According to EAM (force field), Ti5MoCo4 (P4/mmm) (remark: without LO-TO splitting) has a top zone-centre optical mode of 268 1/cm. At the HSE06 level, MgZn3Te4 (magnesium zinc telluride) (#160) (remark: without LO-TO splitting) shows a top zone-centre optical mode of 281 1/cm. At the PET-OMat-S (machine-learned potential) level, Au4Ge (gold germanide) (#121) (remark: without LO-TO splitting) shows a top zone-centre optical mode of 198 1/cm. At the HSE06 level, LaCo2In2B (lanthanum cobalt indium boride) (#123) (remark: doubtful; without LO-TO splitting) shows a top zone-centre optical mode of 436 1/cm.